{"compound": "Gd2Ir3Ga", "space_group": "R-3m, no. 166", "method": "r2SCAN", "unit cell volume (hexagonal axes) [Å³]": 324.6, "number of formula units Z": 3, "volume per atom [Å³]": 18.03}
{"compound": "6H-BaFeO3", "space_group": "P63/mmc", "method": "r2SCAN", "unit cell volume [Å³]": 374.4, "number of atoms in the cell": 30}